Computed values

TaTiAlC in P63/mmc, random alloy; r²SCAN; average first-neighbour Ta–C interatomic distance 2.16 angstrom; average first-neighbour Ti–C interatomic distance 2.12 angstrom